Simulation summary

hexagonal Zr4C2PCl2 in P63/mmc | PBEsol | volume of the unit cell (Z = 2): 311.0 Å³ | volume per atom: 17.28 Å³
trigonal Zr2LiN3 in P-3m1 | PBEsol (remark: doubtful: it relaxed to a cell whose proportions differ from the given one's by over 8%) | cell volume: 69.68 Å³ | number of atoms in the cell: 6 | volume per atom: 11.61 Å³
monoclinic AlGa2InP4 in C2 | GFN1-xTB (tight binding) | unit cell volume: 730.7 Å³ | number of atoms in the cell: 32
cubic ZrTh7N8H8 in F-43m | r2SCAN | unit-cell volume (96 atoms): 1353 Å³